Computed values

When MgZnSnO4 in Imma is calculated with r2SCAN, the mean phonon frequency (Mg) is 341 cm-1, the mean phonon frequency (Zn) is 179 cm-1, the mean phonon frequency (Sn) is 216 cm-1 and the mean phonon frequency (O) is 461 cm-1. When EuPtGe3 in I4mm is calculated with r2SCAN, the mean phonon frequency (Eu) is 78 cm-1, the mean phonon frequency (Pt) is 110 cm-1 and the mean phonon frequency (Ge) is 156 cm-1. We ran r2SCAN+U on orthorhombic gadolinium chromite and found that its mean phonon frequency (Gd) is 134 cm-1, its mean phonon frequency (Cr) is 326 cm-1 and its mean phonon frequency (O) is 439 cm-1. We ran r2SCAN+U on Ba2HfVO6 in I4/mmm and found that its mean phonon frequency (Ba) is 116 cm-1, its mean phonon frequency (Hf) is 159 cm-1, its mean phonon frequency (V) is 299 cm-1 and its mean phonon frequency (O) is 386 cm-1. We ran r2SCAN on GaRuO4 in P2_1/c and found that its mean phonon frequency (Ga) is 212 cm-1, its mean phonon frequency (Ru) is 265 cm-1 and its mean phonon frequency (O) is 470 cm-1. When Cu2CdSiSe2S2 in C2 is calculated with r2SCAN, the mean phonon frequency (Cu) is 112 cm-1, the mean phonon frequency (Cd) is 96 cm-1, the mean phonon frequency (Si) is 363 cm-1, the mean phonon frequency (Se) is 161 cm-1 and the mean phonon frequency (S) is 274 cm-1. When Sr3Ni2O5 in Immm is calculated with r2SCAN+U, the mean phonon frequency (Sr) is 156 cm-1, the mean phonon frequency (Ni) is 253 cm-1 and the mean phonon frequency (O) is 377 cm-1. We ran r2SCAN+U on MnSc2O4 in Fd-3m and found that its mean phonon frequency (Mn) is 189 cm-1, its mean phonon frequency (Sc) is 290 cm-1 and its mean phonon frequency (O) is 425 cm-1. We ran r2SCAN+U on Zn2FeRh3O8 in R-3m and found that its mean phonon frequency (Zn) is 182 cm-1, its mean phonon frequency (Fe) is 226 cm-1, its mean phonon frequency (Rh) is 259 cm-1 and its mean phonon frequency (O) is 486 cm-1. When KCr5S8 in C2/m is calculated with r2SCAN, the mean phonon frequency (K) is 82 cm-1, the mean phonon frequency (Cr) is 227 cm-1 and the mean phonon frequency (S) is 267 cm-1. We ran r2SCAN on CuMn2GeS4 in I-42m and found that its mean phonon frequency (Cu) is 107 cm-1, its mean phonon frequency (Mn) is 159 cm-1, its mean phonon frequency (Ge) is 159 cm-1 and its mean phonon frequency (S) is 226 cm-1. We ran r2SCAN on Y2HfO5 in Pnma and found that its mean phonon frequency (Y) is 175 cm-1, its mean phonon frequency (Hf) is 170 cm-1 and its mean phonon frequency (O) is 417 cm-1. When CdZn7Se8 in F-43m is calculated with r2SCAN, the mean phonon frequency (Cd) is 110 cm-1, the mean phonon frequency (Zn) is 143 cm-1 and the mean phonon frequency (Se) is 159 cm-1. When Cu2HgSnS4 in Pmn2_1 is calculated with r2SCAN, the mean phonon frequency (Cu) is 112 cm-1, the mean phonon frequency (Hg) is 57 cm-1, the mean phonon frequency (Sn) is 139 cm-1 and the mean phonon frequency (S) is 252 cm-1. When SrGeOS in Pbcm is calculated with r2SCAN, the mean phonon frequency (Sr) is 124 cm-1, the mean phonon frequency (Ge) is 184 cm-1, the mean phonon frequency (O) is 377 cm-1 and the mean phonon frequency (S) is 216 cm-1. We ran r2SCAN on PbNiIO6 in P312 and found that its mean phonon frequency is 359 cm-1, its Debye temperature of the mean phonon frequency is 689 K, its widest phonon gap is 34 cm-1, its zero point energy is 66.8 meV/atom and its isochoric specific heat at 298 K is 0.347 J/(g K). We ran r2SCAN+U on Sr3CoRhO6 in C2/c and found that its mean phonon frequency (Sr) is 148 cm-1, its mean phonon frequency (Co) is 161 cm-1, its mean phonon frequency (Rh) is 259 cm-1 and its mean phonon frequency (O) is 384 cm-1. When Cu4SnP10 in R3m is calculated with r2SCAN, the mean phonon frequency (Cu) is 151 cm-1, the mean phonon frequency (Sn) is 94 cm-1 and the mean phonon frequency (P) is 331 cm-1. When Na2CuP2O7 in C2/c is calculated with r2SCAN, the mean phonon frequency (Na) is 197 cm-1, the mean phonon frequency (Cu) is 209 cm-1, the mean phonon frequency (P) is 637 cm-1 and the mean phonon frequency (O) is 518 cm-1. We ran r2SCAN on KNO2 (potassium nitrite) in P2_1/c and found that its mean phonon frequency (K) is 118 cm-1, its mean phonon frequency (N) is 620 cm-1 and its mean phonon frequency (O) is 388 cm-1. We ran r2SCAN on BaCuScSe3 in Cmcm and found that its mean phonon frequency (Ba) is 82 cm-1, its mean phonon frequency (Cu) is 120 cm-1, its mean phonon frequency (Sc) is 179 cm-1 and its mean phonon frequency (Se) is 140 cm-1. When MAX-phase Mo2GaC is calculated with r2SCAN, the mean phonon frequency (Mo) is 186 cm-1, the mean phonon frequency (Ga) is 152 cm-1 and the mean phonon frequency (C) is 563 cm-1. We ran r2SCAN on Ag6GeF12 in R-3 and found that its mean phonon frequency (Ag) is 99 cm-1, its mean phonon frequency (Ge) is 296 cm-1 and its mean phonon frequency (F) is 248 cm-1. When L12 Ni3Ge is calculated with r2SCAN, the mean phonon frequency (Ni) is 200 cm-1 and the mean phonon frequency (Ge) is 174 cm-1.